* tetragonal MnNa2SnTe4 [P-4, #81]: r²SCAN (remark: doubtful: it relaxed to a cell whose proportions differ from the given one's by over 8%) unit cell volume 295.0 Å³, number of atoms in the cell 8, volume per atom 36.87 Å³
* stannite Ag2S4SnZn: PBEsol unit cell volume (16 atoms) 356.0 Å³, volume per atom 22.25 Å³
* orthorhombic La2O5Ti [Pnma, #62]: HSE06 unit-cell volume 492.5 Å³, number of formula units Z 4
* triclinic AlBi2Nd [P-1, #2]: r2SCAN+rVV10 volume of the unit cell (48 atoms) 1317 Å³
* monoclinic O5Rb4Ru [C2, #5]: HSE06 unit cell volume 417.0 Å³, number of atoms in the cell 20, volume per atom 20.85 Å³
* orthorhombic LaS6SbTi [Cmc2_1, #36]: r2SCAN+rVV10 cell volume (36 atoms) 812.2 Å³
* trigonal Cs2Li5P2 [P-3m1, #164]: r²SCAN unit cell volume (Z = 1) 233.6 Å³
* hexagonal CSi [P6_3/mmc, #194]: LDA unit cell volume 33.00 Å³, number of formula units Z 2
* Cd2TeSe [Pna21]: r2SCAN+rVV10 volume of the conventional unit cell 502.1 Å³, number of atoms in the cell 16
* hexagonal GaLuO3 [P6_3cm, #185]: PBE0 unit cell volume (Z = 6) 356.1 Å³, volume per atom 11.87 Å³
* rhombohedral Hf3N4Nb [R-3m, #166]: PBEsol conventional cell volume (hexagonal axes) 268.4 Å³, number of atoms in the cell 24
* rocksalt HgS: r²SCAN cell volume (8 atoms) 168.2 Å³
* tetragonal AsBr2Ca3Cl [P4/mmm, #123]: r2SCAN+rVV10 unit cell volume (Z = 1) 198.5 Å³
* trigonal CuPtSn2 [P-3m1, #164]: LDA cell volume (Z = 1) 74.43 Å³
* tetragonal KLaO6Sn2 [P4/mmm, #123]: PBEsol unit cell volume 134.0 Å³, number of atoms in the cell 10
* tetragonal BGaTa4 [P4/mcc, #124]: PBEsol volume of the unit cell 180.3 Å³, number of formula units Z 2
* rhombohedral Br2Sr2Te [R-3m, #166]: r2SCAN+rVV10 cell volume (hexagonal axes, Z = 3) 554.7 Å³
* Si [Ia-3]: SCC-DFTB (tight binding) conventional cell volume 296.2 Å³, number of atoms in the cell 16
* tetragonal ClOY [P4/nmm, #129]: GAM cell volume (Z = 2) 106.2 Å³
* orthorhombic CrTi2 [Cmcm, #63]: r²SCAN unit cell volume 180.7 Å³, number of atoms in the cell 12
* monoclinic InSbTe2 [C2/m, #12]: HSEsol volume of the unit cell 245.8 Å³, number of formula units Z 2
* zincblende GeSi: GFN1-xTB (tight binding) volume of the conventional unit cell 185.1 Å³, number of atoms in the cell 8
* cubic Au4InSb [F-43m, #216]: PBEsol volume of the conventional unit cell (24 atoms) 484.2 Å³
* monoclinic F16Mn24O32PbSi7 [Cm, #8]: r2SCAN+U cell volume (160 atoms) 1960 Å³